r2SCAN, of the electrons alone, at long wavelengths gives KNaMg2F6 in R3 a refraction index of 1.399 and a double refraction of 0.001. r2SCAN, of the electrons alone, at long wavelengths gives matlockite-type barium fluoroiodide a refraction index of 1.862 and a double refraction of 0.041. r2SCAN, of the electrons alone predicts that KScS2 (potassium scandium sulfide) in R-3m has a refraction index of 2.260. r2SCAN, of the electrons alone, at long wavelengths gives K7Na3Cl10 (potassium sodium chloride) in R-3m a refraction index of 1.518 and a double refraction of 0.004. r2SCAN, of the electrons alone, at long wavelengths predicts that ZrCuBaRbO4 in P4/nmm has a refraction index of 2.062 and a double refraction of 0.092. r2SCAN, of the electrons alone, at long wavelengths predicts that Li2ZrS3 (lithium zirconium sulfide) in C2/c has a refraction index of 2.660 and a double refraction of 0.289. r2SCAN, of the electrons alone, at long wavelengths gives elpasolite AlKCs2F6 in Fm-3m a refraction index of 1.480 and a double refraction of 0.000. r2SCAN, of the electrons alone, at long wavelengths predicts that CsLaO2 (cesium lanthanum oxide) in P6_3/mmc has a refraction index of 1.961 and a double refraction of 0.079.